With r2SCAN, we obtain for Li2Mn2As2H (I4/mmm) a convex hull distance ΔE_hull of 62 meV atom⁻¹, a cohesive energy (E_coh) of 3.08 eV per atom, an electronic DOS g(EF) of 0.26 per eV per atom, a band value of the electronic specific heat coefficient of 4.27 mJ/(mol K²) and a volumetric mass density of 4.48 g/cm³.
With r2SCAN, harmonic, we obtain for rhombohedral Y₂ZnAl₃ (R-3m) a band-edge frequency ratio f_upper/f_lower of the first phononic bandgap calculated with r2SCAN (1 if no gap exists) of 1.11, a ZPVE (r²SCAN) of 34.7 meV atom⁻¹, a lattice vibrational entropy (r2SCAN, T = 298 K) of 182.4 J/(mol K) and a harmonic vibrational heat capacity per unit volume at 298 K calculated with r2SCAN of 1.939 MJ/(m³·K).